{"formula": "YNbAl4", "sg": "#216", "xc": "r²SCAN", "mean atoms-in-molecules (AIM) charge on Y [e]": 1.42, "mean atoms-in-molecules (AIM) charge on Nb [e]": 0.15, "mean atoms-in-molecules (AIM) charge on Al [e]": -0.39}
{"formula": "Y2MgRh3", "sg": "P-3m1", "xc": "r²SCAN", "mean atoms-in-molecules (AIM) charge on Y [e]": 1.60, "mean atoms-in-molecules (AIM) charge on Mg [e]": 1.55, "mean atoms-in-molecules (AIM) charge on Rh [e]": -1.59}